DFT results

## trigonal Ti2ZrBa3O9 [P-3m1, trigonal], conduction electrons
HSE06 with spin–orbit coupling results
Seebeck coefficient at 600 K (doping 1e+18 per cm³): -701 μV/K
Seebeck coefficient at 600 K (doping 1e+19 per cm³): -503 μV/K
Seebeck coefficient at 600 K (doping 1e+20 per cm³): -308 μV/K
Seebeck coefficient at 600 K (doping 1e+21 per cm³): -134 μV/K

## orthorhombic Ga2Ca3As4 [Pnnm, orthorhombic], p-type carriers
r2SCAN with spin–orbit coupling results
remark: The undoped crystal's own electrons and holes change the coefficient by 10 μV/K or more up to 10¹⁸ per cm³ at 600 K and up to 10¹⁹ at 900 K, and the second set's often at heavier doping and lower temperature too. Those values, of which some even have their sign reversed, hang on the gap, and on giving electrons and holes the same relaxation time. r2SCAN usually makes a gap too narrow. HSE06 gives these bands a gap of 0.77 eV
Seebeck coefficient at 600 K (doping 1e+18 per cm³): 463 μV/K
Seebeck coefficient at 600 K (doping 1e+19 per cm³): 297 μV/K
Seebeck coefficient at 600 K (doping 1e+20 per cm³): 148 μV/K
Seebeck coefficient at 600 K (doping 1e+21 per cm³): 64 μV/K

## tetragonal In2MgGeN4 [I-42m, tetragonal], p-type carriers
r2SCAN with spin–orbit coupling results
remark: The undoped crystal's own electrons and holes change the coefficient by 10 μV/K or more up to 10¹⁸ per cm³ at 900 K, and the second set's often at heavier doping and lower temperature too. Those values hang on the gap, and on giving electrons and holes the same relaxation time. r2SCAN usually makes a gap too narrow. HSE06 gives these bands a gap of 1.94 eV
Seebeck coefficient at 600 K (doping 1e+18 per cm³): 732 μV/K
Seebeck coefficient at 600 K (doping 1e+19 per cm³): 535 μV/K
Seebeck coefficient at 600 K (doping 1e+20 per cm³): 342 μV/K
Seebeck coefficient at 600 K (doping 1e+21 per cm³): 180 μV/K

## triclinic Nb2S9 [P-1, triclinic], p-type carriers
HSE06 with spin–orbit coupling results
Seebeck coefficient at 600 K (doping 1e+18 per cm³): 686 μV/K
Seebeck coefficient at 600 K (doping 1e+19 per cm³): 488 μV/K
Seebeck coefficient at 600 K (doping 1e+20 per cm³): 289 μV/K
Seebeck coefficient at 600 K (doping 1e+21 per cm³): 86 μV/K